Simulation summary

Within DFT-r2SCAN, La4YN4 (#12) (remark: metallic, and in good metals electrons carry most of the heat) is found to have a K/μ of 1.43, a longitudinal sound velocity v_L of 4.81 km/s, a v_t of 2.90 km/s, an average sound velocity of 3.20 km/s, a Debye temperature (Θ_D) of 353 K and a κ_L,min of 0.81 W/(m·K).
Within DFT-r2SCAN, Sr2AgGe (#11) (remark: metallic, and in good metals electrons carry most of the heat) is found to have a K/μ of 1.74, a longitudinal sound velocity v_L of 3.57 km/s, a v_t of 2.04 km/s, an average sound velocity of 2.26 km/s, a Debye temperature (Θ_D) of 216 K and a κ_L,min of 0.44 W/(m·K).